At the r²SCAN level, the chromium tin selenide Cr3Sn2Se8 (No. 12) shows an elastic constant (C44) of 25.5 GPa, an elastic constant (C55) of 25.4 GPa, an elastic constant (C66) of 35.8 GPa, an elastic constant (C15) of -0.6 GPa, an elastic constant (C25) of 4.1 GPa and an elastic constant (C35) of 2.5 GPa.
According to r2SCAN+rVV10, Sr2ZrSe4 (Pbam) has an elastic constant (C11) of 83.9 GPa, an elastic constant (C12) of 39.4 GPa, an elastic constant (C13) of 31.4 GPa, an elastic constant (C22) of 65.0 GPa, an elastic constant (C23) of 35.5 GPa and an elastic constant (C33) of 91.0 GPa.